{"compound": "Ge3As2Te6", "space_group": "R3m", "system": "free holes", "method": "r2SCAN+SOC", "remark": "The undoped crystal's own electrons and holes change the coefficient by 10 μV/K or more up to 10²⁰ per cm³ at 300 K, up to 10²⁰ at 600 K and up to 10²⁰ at 900 K, and the second set's often at heavier doping and lower temperature too. Those values hang on the overlap, and on giving electrons and holes the same relaxation time. r2SCAN can close a real gap. HSE06 gives these bands no gap", "thermoelectric power at 600 K and a carrier density of 1e+18 cm⁻³ [uV/K]": 36, "thermoelectric power at 600 K and a carrier density of 1e+19 cm⁻³ [uV/K]": 38, "thermoelectric power at 600 K and a carrier density of 1e+20 cm⁻³ [uV/K]": 46}
{"compound": "BeZn3TeS3", "space_group": "Cm", "method": "r²SCAN", "static k value": 9}
{"compound": "IrO2 on an AlGaN2 (0001) substrate", "method": "r2SCAN with HSE06 band edges", "remark": "this method failed its lab check", "φBn [eV]": 2.08, "φBp [eV]": 2.11}
{"compound": "PbLaN", "space_group": "P4/nmm", "method": "optB88-vdW", "DOS near EF (about ±0.2 eV) [states/eV per atom]": 0.744}
{"compound": "Li2In2SiSe6", "space_group": "Cc", "system": "Al-on-Si substitution", "method": "r2SCAN+rVV10 with HSE06 band edges", "charge-state transition level (0/-1) referenced to the VBM [eV]": 0.65, "charge-state transition level (0/-1) under the CBM [eV]": 1.81}
{"compound": "Cs2HgF4", "space_group": "I4/mmm", "method": "r²SCAN", "electron Fröhlich parameter αe": 5.31, "stabilisation energy of the electron polaron [meV]": 156, "electron effective mass including polaronic renormalisation [m_0]": 2.9, "Fröhlich coupling constant α for holes": 7.10, "mean polar LO phonon energy [meV]": 27}
{"compound": "Fr2AgAsI6", "space_group": "Fm-3m", "method": "r2SCAN+rVV10 shifted to the HSE06 gap", "long-wavelength refractive index": 2.81, "ε_inf": 7.91, "n(589 nm)": 4.04, "direct absorption onset at α = 1 μm⁻¹ [eV]": 1.76, "computed absorption onset energy minus bandgap [eV]": 0.97, "direct absorption onset at α = 10 μm⁻¹ [eV]": 1.96}
{"compound": "VO2", "space_group": "P-1", "expt.": "VO2 (low-temperature phase, P21/c): highest zone-centre phonon 710 cm⁻¹ (infrared-active, E perpendicular to a_m, infrared spectroscopy)", "method": "r2SCAN+U", "remark": "without LO-TO splitting", "maximum zone-center phonon frequency (no LO-TO splitting) [1/cm]": 855}
{"compound": "TaNb5As2P4", "space_group": "Imm2", "method": "PET-OMAD-S (machine-learned potential)", "bulk elastic modulus [GPa]": 174}
{"compound": "Ca2Zn6Ge3", "space_group": "P-62m", "method": "r²SCAN", "reflectance at 450 nm [%]": 58, "reflectance at 550 nm [%]": 52, "reflectance at 633 nm [%]": 48, "reflectance at 650 nm [%]": 47}
{"compound": "MoTa2Nb4", "space_group": "C2/m", "method": "r²SCAN", "ΔHf [eV/atom]": -0.1}
{"compound": "amorphous HfO2", "system": "Tl on Hf's site", "method": "HSE06", "remark": "this method failed its lab check; a learned potential made the glass; the carrier often lies away from the defect", "standard deviation over sites of the 0/-1 transition level above the valence band edge [eV]": 0.35}
{"compound": "L21 Co2MnGa", "system": "-0.8% [110] uniaxial strain", "method": "PBEsol", "V/N [Å³ per atom]": 11}
{"compound": "CaBiCr2O8(110) slab", "space_group": "I-4m2", "system": "terminated by 2 O, with BiCr beneath", "method": "r²SCAN", "work function Φ [eV]": 5.5}
{"compound": "CsHSeO4", "space_group": "P21/c", "method": "r²SCAN", "DOS effective mass md* of the conduction band [m_0]": 0.60, "effective density of states in the conduction band at 300 K [cm^-3]": 1.2e+19, "CB1–CB2 separation [eV]": 0.95, "hole mass [m_0]": 23, "effective hole mass for density of states calculations [m_0]": 18, "VB effective density of states at 300 K [cm^-3]": 1.9e+21}
{"compound": "Li (110)/NiGe (011)", "method": "r2SCAN+rVV10", "remark": "this method failed its lab check", "work of separation W_sep [J/m2]": 2.36, "work of adhesion (limited to the metal's work of cohesion) [J/m2]": 1.10, "contact angle (CA) [degrees]": 0}
{"compound": "Ca3Cu2Au4", "space_group": "C2/m", "method": "r²SCAN", "modulus of elasticity in shear [GPa]": 22.8, "tensile modulus [GPa]": 61.8, "Poisson's ratio ν": 0.35, "density [g/cc]": 9.01, "bulk modulus B [GPa]": 66.5, "AU": 0.48}
{"compound": "La8P3S5", "space_group": "R-3m", "method": "r2SCAN+rVV10", "⟨q_Bader⟩(La) [e]": 1.64, "⟨q_Bader⟩(P) [e]": -1.85, "⟨q_Bader⟩(S) [e]": -1.51}
{"compound": "Zr6RuSb2", "space_group": "P-62m", "method": "r²SCAN", "ε′(633 nm)": 0.95, "absorptive part ε2 of the complex permittivity for 633 nm light": 21}
{"compound": "C11H12N2O", "space_group": "P21", "method": "r2SCAN+rVV10", "B/G": 2.50, "longitudinal speed of sound [km s⁻¹]": 3.79, "S-wave velocity VS [km s⁻¹]": 1.93, "average speed of sound [km s⁻¹]": 2.17, "Debye temperature TD [K]": 313, "κph,min [W m⁻¹ K⁻¹]": 1.0}
{"compound": "Dy(SeO3)Cl", "space_group": "Pnma", "system": "temp. 300 K", "method": "r²SCAN", "cubic-to-harmonic force ratio in percent at classical thermal displacements": 16, "Γ_4ph as a percentage of Γ_total for heat-carrying phonons": 22, "wave-like tunneling share of κL in percent": 11}
{"compound": "Zn4V2O9", "space_group": "P21", "system": "vanadium antisite on the Zn site, Wyckoff site 2a, x = 0.28, y = 0.7, z = 0.39", "method": "r2SCAN with HSE06 band edges", "unpaired electron number in the q = +3 state": 0.00, "unpaired electron number in the q = +2 state": 1, "unpaired electron number in the q = +1 state": 2, "unpaired electron number in the q = 0 state": 3}
{"compound": "MnFePtNi", "space_group": "Pmmm", "method": "MS2", "DOS near EF (about ±0.4 eV) [states/eV per atom]": 0.648, "largest atomic spin magnetic moment [Bohr magnetons]": 3.497}
{"compound": "TmAu4", "space_group": "I4/m", "method": "r²SCAN", "ε′(633 nm)": -4.8, "absorptive part ε2 of the complex permittivity for 633 nm light": 23}
{"compound": "Bi4O4Se3(100) slab", "space_group": "Cm", "method": "r²SCAN", "remark": "may be polar", "E_surf [J/m2]": 0.5}
{"compound": "KPbYBr6", "space_group": "P-31c", "method": "r2SCAN+rVV10", "hole effective mass mh* in the (001) plane [m_0]": 5.7, "c-axis hole effective mass [m_0]": 7.0}
{"compound": "LaRh6Ge3Si", "space_group": "P-6m2", "method": "r²SCAN", "⟨q_Bader⟩(La) [e]": 1.57, "⟨q_Bader⟩(Rh) [e]": -0.50, "⟨q_Bader⟩(Ge) [e]": 0.18, "⟨q_Bader⟩(Si) [e]": 0.89}
{"compound": "AsTe", "space_group": "P-3m1", "method": "r2SCAN+rVV10", "D(EF) with spin-orbit interaction [per eV per atom]": 0.03}
{"compound": "YPdAl2(001) slab", "space_group": "Cmcm", "system": "Al-terminated, with YPd beneath", "method": "r²SCAN", "direction-averaged surface stress (tensile positive) [N/m]": 1.2}
{"compound": "AgC4NH3I", "space_group": "P-1", "method": "r2SCAN+rVV10", "mh at 4° to [100] [m_0]": 0.90, "mh* (8° from b) [m_0]": 2.4, "out-of-plane hole effective mass (⊥ ab) [m_0]": 29}
{"compound": "K2U2SnTe6", "space_group": "C2/m", "method": "r2SCAN+rVV10 shifted to the HSE06 gap", "long-wavelength refractive index": 2.97, "ε_inf": 8.82, "n(589 nm)": 1.62, "Δn(λ → ∞)": 1.015, "birefringence value (Δn) at λ = 589 nm": 1.962, "direct absorption onset at α = 1 μm⁻¹ [eV]": 1.42}
{"compound": "β-LiGaO2", "method": "r2SCAN+rVV10", "ΔHf [eV/atom]": -2.2}